Q: What does MACE-MPA-0 (machine-learned potential) give for V5Sb4 in I4/m?
A: The volume of the conventional unit cell (18 atoms) is 339.6 Å³.